Computed values

KMoO3 (Pm-3m); PBE; bulk modulus 187 GPa
TiGa2Al (I4/mmm); r2SCAN; formation energy per atom -0.39 eV atom⁻¹
TlTiWO5F (Ima2); PBEsol; net spin moment 0.00 μB/atom
TiP-type ZrAs, under biaxial strain of -1% in the (0001) plane; PBEsol; density of states within about 0.2 eV of the Fermi energy 0.290 states/eV per atom; ΔE vs. the undeformed cell 2.199 meV per atom; mean in-plane stress (negative in compression) -1.854 GPa
Bi$_{2}$S$_{3}$, 2D slab, parallel-stacked bilayer, S on top of Bi; PET-OMat-S+D3(BJ) (machine-learned potential); bilayer E$_{bind}$ per unit area 0.304 J/m²
BiI$_{2}$Br (C2/m, #12); r2SCAN+rVV10, with polar phonons by Feynman's polaron; large-polaron mass m$_{pol}$ (electrons) 0.778 m₀
zincblende ZnS, under biaxial strain of +1% in the (001) plane; GLLB-SC; theoretical E$_{g}$ (direct) 3.653 eV [experimental value: ZnS (sphalerite, F-43m): band gap 3.8 eV (p-type)]
Rb2NaInF6 (Fm-3m); PBEsol; lowest zone-center optical phonon frequency (negative if imaginary) 16.23 1/cm
V$_{2}$Si$_{2}$O$_{9}$ (Cm, #8); r2SCAN; atomic volume 18.7 Å³ per atom
AlAcCl6 (P21/m); r2SCAN+rVV10; calculated density 3.03 g/cm3; decomposition energy (negative if stable) 92 meV per atom; atomisation energy per atom 4.25 eV atom⁻¹
Rb$_{2}$HfI$_{6}$ (P2$_{1}$/c, #14); r2SCAN+rVV10; theoretical smallest direct band-gap energy E$_{g}$,dir 2.60 eV
MnTiN2 (P3m1); r2SCAN; net spin moment 0.00 μB/atom
Ag on Ag(100) at +2% strain, at 285 K and 0.1 ML/s; VASP (PBE); step-descent barrier 0.600 eV; log10 of the island density in cm⁻² 12.37; proportion of seed left uncovered after 1 monolayers 30.4 %; fraction of atoms intermixed into the seed by exchange 0.0 %
ilmenite-type MgGeO3 (R-3), at 4 GPa; PBEsol; stiffness matrix element C13 101.1 GPa; stiffness matrix element C33 311.4 GPa; stiffness matrix element C44 93.71 GPa; ν$_{H}$ 0.272; longitudinal wave speed c$_{L}$ in a polycrystal 8.178 km/s; S-wave velocity of the polycrystalline material 4.578 km/s [experimental value: MgGeO3 (ilmenite structure, R-3) at ambient pressure: longitudinal speed of sound 7.97 km/s (polycrystal), transverse speed of sound 4.21 km/s (polycrystal)]
Na$_{7}$(HPO$_{4}$)$_{2}$(PO$_{4}$) (Pc, #7); r2SCAN; static dielectric constant κ 5.8
CsLiO2 (Cmcm); HSE06; theoretical smallest direct band-gap energy E$_{g}$,dir 4.02 eV
theta-Al$_{2}$Cu, substitutional Li on the Cu site (LiCu), 1-in-8 replacement; AM05; density of states within about 0.4 eV of the Fermi energy 0.340 states/eV per atom
wurtzite BP (P63mc); PBE; bulk modulus 162 GPa [experimental value: BP (F-43m): bulk modulus 172 GPa]
RaBaPb (Pnma, #62); r2SCAN+rVV10; calculated density 6.84 g/cm3; decomposition energy (negative if stable) -16 meV per atom; atomisation energy per atom 3.03 eV atom⁻¹
Ca$_{2}$Co$_{2}$NiGe$_{5}$ (Ibam, #72); r2SCAN; formation energy per atom -0.40 eV atom⁻¹
SrFe2O4 (Ima2); r2SCAN+U; formation energy per atom -2.15 eV atom⁻¹
LiGeCl3 (R-3), gap: HSE06, wavelength: 589, thickness: 500; r2SCAN with independent particles and HSE06's gap; independent-particle electronic dielectric constant 3.24
Cs$_{3}$Ag$_{3}$Sb$_{2}$ (R$\bar{3}$m, #166), gap: HSE06, wavelength: 589, thickness: 500; PBE with independent particles and HSE06's gap; independent-particle electronic dielectric constant 7.41
Ga$_{2}$AlAsSb$_{2}$ (11$\bar{2}$0) surface (P3m1, #156), 8.5 Å thick film; PBE; surface EA 3.77 eV